tetragonal Cu$_{3}$GeS$_{4}$ (I$\bar{4}$2m) was studied in r2SCAN, where its root mean square Fermi velocity equals 3.07 10⁵ m/s, its ω$_{p}$,a equals 2.92 eV, its b-axis plasma energy ħω_p equals 2.92 eV and its ω$_{p}$,c equals 2.86 eV.
Within r2SCAN, tetragonal ScAu$_{3}$ (I4/mmm) is found to have a root mean square Fermi velocity of 6.74 10⁵ m/s, an ω$_{p}$,a of 5.46 eV, a b-axis plasma energy ħω_p of 5.46 eV and an ω$_{p}$,c of 4.56 eV.
Within r2SCAN, orthorhombic FeB$_{4}$ is found to have a root mean square Fermi velocity of 2.83 10⁵ m/s, an ω$_{p}$,a of 3.00 eV, a b-axis plasma energy ħω_p of 3.24 eV and an ω$_{p}$,c of 2.37 eV.